{"compound": "V3B4 (vanadium boride)", "space_group": "Immm, no. 71", "system": "+1.5% [001]/[010] shear strain", "method": "DFT-PBEsol", "DOS near E_F (about ±0.2 eV) [states/eV per atom]": 0.405, "energy difference ΔE with respect to the unstrained lattice [meV atom⁻¹]": 1.414, "σ_shear [GPa]": 3.616}
{"compound": "Y2ZnNiB2N2", "space_group": "P-4m2, no. 115", "method": "HISS", "DOS near E_F (about ±0.2 eV) [states/eV per atom]": 0.255}
{"compound": "SbSO", "space_group": "I4/mmm, no. 139", "method": "DFT-PBEsol", "DOS near E_F (about ±0.2 eV) [states/eV per atom]": 0.100}
{"compound": "intermetallic CuAl", "space_group": "P-6m2, no. 187", "method": "N12", "remark": "doubtful: it relaxed to a cell whose proportions differ from the given one's by over 8%", "DOS near E_F (about ±0.2 eV) [states/eV per atom]": 0.227, "average electron speed at the Fermi level [10⁵ m/s]": 12.86, "total-energy difference E − E_Cmcm [meV atom⁻¹]": 215.7}
{"compound": "intermetallic Ti2Co4Al3", "space_group": "P-3m1, no. 164", "method": "vdW-DF-cx+SOC", "DOS near E_F (about ±0.2 eV) [states/eV per atom]": 0.825, "maximum atom-resolved spin moment [Bohr magnetons]": 0.517, "magnitude of the largest atomic orbital magnetic moment [Bohr magnetons]": 0.018}
{"compound": "intermetallic HfTiCoNi", "space_group": "Amm2, no. 38", "method": "DFT-HSE06", "DOS near E_F (about ±0.2 eV) [states/eV per atom]": 0.651, "average electron speed at the Fermi level [10⁵ m/s]": 3.213}
{"compound": "intermetallic Ir2PtNiAl2", "space_group": "P4mm, no. 99", "method": "HSEsol", "DOS near E_F (about ±0.2 eV) [states/eV per atom]": 0.368}
{"compound": "intermetallic Ti2Ru", "space_group": "Cmcm, no. 63", "system": "(010)-oriented surface, 6.6 Å thick layer", "method": "DFT-HSE06", "DOS near E_F (about ±0.2 eV) [states/eV per atom]": 1.068}
{"compound": "cubic perovskite PbVO3", "method": "LDA+U", "DOS near E_F (about ±0.2 eV) [states/eV per atom]": 0.296, "spin polarization near the Fermi level [%]": 100, "maximum atom-resolved spin moment [Bohr magnetons]": 1.133}
{"compound": "intermetallic WNi4Pd2Zn", "space_group": "P-4m2, no. 115", "method": "DFT-r2SCAN", "DOS near E_F (about ±0.2 eV) [states/eV per atom]": 0.281}
{"compound": "intermetallic ZrTi2Ru", "space_group": "P4/mmm, no. 123", "method": "WC+SOC", "DOS near E_F (about ±0.2 eV) [states/eV per atom]": 1.034, "average electron speed at the Fermi level [10⁵ m/s]": 3.070}
{"compound": "Np2Pt2Tl", "space_group": "P4/mbm", "method": "PBEsol+SOC", "remark": "not the ground state", "DOS near E_F (about ±0.2 eV) [states/eV per atom]": 2.438, "maximum atom-resolved spin moment [Bohr magnetons]": 3.069, "magnitude of the largest atomic orbital magnetic moment [Bohr magnetons]": 3.295}